Formula & Symmetry & Case & Functional & Remark & Result \\
\hline
Y3In3ZrSe8 & R-3m & - & r2SCAN + spin-orbit coupling & The undoped crystal's own electrons and holes change the coefficient by 10 μV/K or more up to 10¹⁸ per cm³ at 300 K, up to 10¹⁹ at 600 K and up to 10¹⁹ at 900 K, and the second set's often at heavier doping and lower temperature too. Those values hang on the gap, and on giving electrons and holes the same relaxation time. r2SCAN usually makes a gap too narrow. HSE06 gives these bands a gap of 0.48 eV & undoped carriers of each sign (300 K) 2e+17 per cm³; undoped carriers of each sign (600 K) 4.1e+18 per cm³; undoped carriers of each sign (900 K) 1.5e+19 per cm³ \\
YZnSbO & P4/nmm, no. 129 & - & r2SCAN & - & gap slope with pressure 19.1 meV/GPa; computed gap slope with log volume -1.39 eV; computed least direct gap slope with log volume -0.67 eV; hydrostatic bulk modulus 72.6 GPa \\
K$_{2}$TlAsBr$_{6}$ & R3, no. 146 & - & r2SCAN shifted to the HSE06 gap + spin-orbit coupling & - & refractive index at 589 nm (across c) 2.52; refractive index at 589 nm (along c) 2.49 \\
Al₄PbSrO₈ & Pm & temperature: 300 & Boltzmann equation in PET-MAD, on a structure that the potential relaxed and DFT didn't & - & share of the lattice thermal conductivity that is tunnelling between modes at 300 K by the Boltzmann equation in a learned potential 31.69 %; share of the heat-carrying phonons' scattering that is by four-phonon collisions at 300 K by the Boltzmann equation in a learned potential 10.0 %; free path beyond which half of the heat is carried at 300 K by the Boltzmann equation in a learned potential 2.3 nm; lattice thermal conductivity along a at 300 K by the Boltzmann equation in a learned potential 1.82 W/(m K); lattice thermal conductivity along b at 300 K by the Boltzmann equation in a learned potential 2.10 W/(m K); lattice thermal conductivity along c at 300 K by the Boltzmann equation in a learned potential 1.71 W/(m K) \\
TaSi$_{2}$/ZnSe(110) Schottky junction & - & - & r2SCAN with HSE06 band edges & this method failed a lab check: a barrier's change between two contacts on one III–V crystal; this method failed a lab check: a barrier's change between two nitrides or other such compounds on Si or Ge & electron barrier 0.94 eV; hole barrier 1.35 eV \\
Nb2VRu3 & P4/mmm & - & r2SCAN & - & plasma frequency 4.68 eV; rms Fermi velocity 3.59 ×10⁵ m/s; resistivity times mean free path 8.87 ×10⁻¹⁶ Ω m²; lowest plasma frequency 3.31 eV; highest plasma frequency 5.24 eV; resistivity times mean free path along best axis 7.37 ×10⁻¹⁶ Ω m² \\
AgPN$_{2}$ & I$\bar{4}$2d, no. 122 & under 16 GPa & BLYP & - & lowest optical phonon at the zone centre (negative if imaginary) 106.2 cm⁻¹; mean electronic relative permittivity 5.742; long-wavelength refractive index (mean over directions) 2.396; birefringence (extraordinary less ordinary index) -0.066 \\
MgHg$_{2}$S$_{3}$ & Imm2, no. 44 & - & HSE06 & - & computed least direct gap 1.54 eV; computed band gap with spin-orbit coupling 1.53 eV \\